{"compound": "WC", "space_group": "P63mc", "method": "RPBE", "volume of the unit cell [Å³]": 51.31, "number of formula units Z": 2}
{"compound": "Sn2CdBi2 intermetallic", "space_group": "I4/mmm", "method": "PBEsol", "conventional cell volume [Å³]": 292.7, "number of atoms in the cell": 10, "volume per atom [Å³]": 29.27}
{"compound": "FeIr6Ga5 intermetallic", "space_group": "Immm", "method": "r²SCAN", "unit-cell volume (24 atoms) [Å³]": 330.5}
{"compound": "hafnium nickel tin half-Heusler", "method": "r²SCAN", "cell volume [Å³]": 223.6, "number of formula units Z": 4}
{"compound": "La4InSbS9", "space_group": "P41212", "method": "revPBE", "volume of the unit cell (120 atoms) [Å³]": 3167}
{"compound": "Fe6Ni5Ir intermetallic", "space_group": "Cmmm", "method": "r²SCAN", "unit cell volume [Å³]": 278.2, "number of formula units Z": 2}
{"compound": "C12H17ClN4O", "space_group": "P-1", "method": "r²SCAN+rVV10", "cell volume [Å³]": 615.3, "number of atoms in the cell": 70}
{"compound": "Sr2AuAs", "space_group": "Fm-3m", "method": "r²SCAN+D3(BJ)", "cell volume [Å³]": 432.2, "number of atoms in the cell": 16}
{"compound": "manganese iron telluride (Mn3FeTe4)", "space_group": "P-3m1", "method": "r²SCAN", "conventional cell volume (Z = 1) [Å³]": 190.0}
{"compound": "ScZr5Zn4 intermetallic", "space_group": "P4/mmm", "method": "r²SCAN", "unit-cell volume [Å³]": 195.2, "number of formula units Z": 1}
{"compound": "Sc2GaAl", "space_group": "Cmcm", "method": "r²SCAN", "volume of the unit cell (16 atoms) [Å³]": 311.0, "volume per atom [Å³]": 19.44}
{"compound": "beta-quartz GeO2", "space_group": "P6222", "method": "revPBE", "unit cell volume (Z = 3) [Å³]": 154.9, "volume per atom [Å³]": 17.21}
{"compound": "Mo3ReS4Te4", "space_group": "Pm", "method": "rev-vdW-DF2", "volume of the unit cell (Z = 1) [Å³]": 254.7, "volume per atom [Å³]": 21.23}
{"compound": "PdTl2 intermetallic", "space_group": "I4/mcm", "method": "r²SCAN", "volume of the conventional unit cell (12 atoms) [Å³]": 270.5}
{"compound": "fcc silver", "method": "SevenNet-0 (machine-learned potential)", "unit cell volume (4 atoms) [Å³]": 72.38}
{"compound": "arsenic", "space_group": "Pm-3m", "method": "r²SCAN+rVV10", "unit cell volume [Å³]": 19.67, "number of atoms in the cell": 1, "volume per atom [Å³]": 19.67}
{"compound": "calcium iodide", "space_group": "P-3m1", "method": "r²SCANh", "unit cell volume (Z = 1) [Å³]": 128.3}
{"compound": "MgNi4Pt intermetallic", "space_group": "F-43m", "method": "r²SCAN", "unit cell volume (24 atoms) [Å³]": 295.4}
{"compound": "Au3AsS4", "space_group": "Pmn2_1", "method": "r²SCAN", "conventional cell volume (Z = 2) [Å³]": 409.3}
{"compound": "RuPt2CoGe2", "space_group": "P-6m2", "method": "MACE-MPA-0 (machine-learned potential)", "conventional cell volume (Z = 1) [Å³]": 84.56, "volume per atom [Å³]": 14.09}
{"compound": "ZnGeNAs", "space_group": "P3m1", "method": "PBE", "unit-cell volume [Å³]": 69.30, "number of formula units Z": 1, "volume per atom [Å³]": 17.32}
{"compound": "Cd3Zn5Te8", "space_group": "R3m", "method": "Stillinger-Weber (force field)", "cell volume (hexagonal axes) [Å³]": 1457, "number of formula units Z": 3, "volume per atom [Å³]": 30.35}
{"compound": "strontium bismuth sulfide (Sr4Bi2S)", "space_group": "I4/mmm", "method": "PBEsol", "unit cell volume (Z = 2) [Å³]": 513.7, "volume per atom [Å³]": 36.69}
{"compound": "ZrTiTa2Nb4Ge4", "space_group": "I4mm", "method": "r²SCAN", "unit cell volume (24 atoms) [Å³]": 417.8}